Calculated properties

DFT (PBE) predicts that bcc molybdenum has a unit-cell volume of 31.52 Å³ and a number of atoms in the cell of 2.
DFT (PBE) gives Cu3Au-type Pd3Pb a unit-cell volume (Z = 1) of 69.48 Å³.
r2SCAN meta-GGA gives Ti5MnIr6 (space group P2/m) (remark: not the ground state) a unit-cell volume (Z = 1) of 177.0 Å³.
MS-B86bl predicts that Sr4Au (space group P2/m) has a unit-cell volume of 252.6 Å³ and a number of formula units Z of 1.
r2SCAN meta-GGA gives TiPd2Pt (space group P4/mmm) a unit-cell volume (4 atoms) of 59.36 Å³.
DFT (PBEsol) gives BaAl2HfO6 (space group I-42m) a unit-cell volume (Z = 2) of 213.8 Å³ and a volume per atom of 10.69 Å³.
DFT (PBEsol) gives V4AlC2P (space group P-6m2) a unit-cell volume of 90.02 Å³ and a number of formula units Z of 1.
r2SCAN meta-GGA gives Y3MgSn2 (space group P21/m) a unit-cell volume of 328.6 Å³, a number of atoms in the cell of 12 and a volume per atom of 27.38 Å³.